Task: estimate the SCAN+rVV10 result for the (010) surface of RuBiSb (P21/c) (13.6 Å film).
Answer: surface ionization potential 4.7 eV